Calculations on AlOsRuTa (space group No. 216) with r2SCAN yield a conventional cell volume (Z = 4) of 234.7 Å³.

Calculations on ScSb$_{3}$Se$_{4}$Te$_{2}$ (space group No. 160) with PET-OMAD-S+D3(BJ) (machine-learned potential) yield a conventional cell volume (hexagonal axes) of 767.5 Å³ and a number of formula units Z of 3.

Calculations on HfTe (space group No. 109) with BLYP yield a conventional cell volume (8 atoms) of 201.9 Å³ and a volume per atom of 25.24 Å³.

Calculations on BST 50/50 (space group No. 160) with r2SCAN yield a conventional cell volume (hexagonal axes, 30 atoms) of 374.4 Å³.

With MS0, we obtain for PdTiSc$_{2}$ (space group No. 123) a conventional cell volume (4 atoms) of 77.72 Å³.

Calculations on PuIn$_{2}$CuO$_{8}$ (space group No. 2) with r²SCAN+U yield a conventional cell volume (Z = 1) of 152.4 Å³.

With rigid-ion Morse (force field), we obtain for β-cristobalite silicon(IV) oxide (space group No. 227) a conventional cell volume of 408.3 Å³ and a number of atoms in the cell of 24.

Calculations on InZnSr$_{6}$ (space group No. 65) with LDA yield a conventional cell volume (16 atoms) of 597.0 Å³.

Calculations on HoAuAl (space group Pnma) with r2SCAN yield a conventional cell volume (12 atoms) of 244.3 Å³.

Calculations on rock-salt NaCl (space group Fm-3m) with PBE+D3(BJ) yield a conventional cell volume of 174.0 Å³, a number of formula units Z of 4 and a volume per atom of 21.75 Å³.

With LDA, we obtain for CsKZrF6 (space group P312) a conventional cell volume (Z = 1) of 190.2 Å³.

With r2SCAN, we obtain for TaAg$_{3}$Se$_{4}$ (space group No. 215) a conventional cell volume of 241.9 Å³ and a number of formula units Z of 1.

With r2SCAN, we obtain for Cr$_{2}$MoNbC$_{2}$ (space group No. 99) a conventional cell volume of 67.33 Å³ and a number of atoms in the cell of 6.

Calculations on rocksalt zirconium(III) nitride with RPBE yield a conventional cell volume of 98.91 Å³ and a number of formula units Z of 4.

With PBEsol, we obtain for Ge$_{3}$Si$_{3}$N$_{8}$ (space group No. 5) a conventional cell volume (28 atoms) of 292.0 Å³ and a volume per atom of 10.43 Å³.

Calculations on GaIn$_{2}$Ag$_{8}$ (space group No. 12) with r2SCAN yield a conventional cell volume (Z = 2) of 397.3 Å³ and a volume per atom of 18.06 Å³.

Calculations on boron monophosphide (space group No. 194) with GFN1-xTB (tight binding) yield a conventional cell volume of 62.86 Å³ and a number of atoms in the cell of 4.

Calculations on CsK3 (space group P63/mmc) with r²SCAN+rVV10 yield a conventional cell volume of 682.7 Å³ and a number of formula units Z of 2.

Calculations on InSbSSe$_{2}$ (space group No. 156) with optPBE-vdW yield a conventional cell volume of 134.3 Å³, a number of formula units Z of 1 and a volume per atom of 26.86 Å³.

With r2SCAN, we obtain for AgNi$_{2}$Sr$_{6}$ (space group No. 71) a conventional cell volume (Z = 4) of 1262 Å³ and a volume per atom of 35.05 Å³.

With LDA, we obtain for In$_{2}$PtRhTi$_{2}$ (space group No. 187) a conventional cell volume of 97.09 Å³ and a number of formula units Z of 1.

Calculations on GaPdLaN (space group No. 129) with r2SCAN yield a conventional cell volume (8 atoms) of 140.7 Å³.

Calculations on NbTaMgO$_{6}$ (space group No. 113) with r2SCAN yield a conventional cell volume (18 atoms) of 205.2 Å³ and a volume per atom of 11.40 Å³.

Calculations on OsCoRe$_{3}$ (space group No. 40) with r2SCAN yield a conventional cell volume (20 atoms) of 274.4 Å³.